Simulation summary

| Compound | Space group | Functional | Result |
|---|---|---|---|
| monoclinic Pt6 Sb1 Si1 Sr2 | C2/m, #12 | DFT (r2SCAN) | volume of the conventional unit cell (20 atoms) 432.2 Å³ |
| orthorhombic Fe1 Li2 N3 Sr3 | Pmmm, #47 | DFT (r2SCAN) | volume of the conventional unit cell 326.3 Å³; number of formula units Z 2 |
| trigonal Al1 N3 Sc2 | P-3m1, #164 | PET-MAD-S 1.6 (machine-learned potential) | unit cell volume 123.1 Å³; number of atoms in the cell 12 |
| LaAlN2 | P212121 | DFT-PBEsol | unit-cell volume 218.6 Å³; number of formula units Z 4 |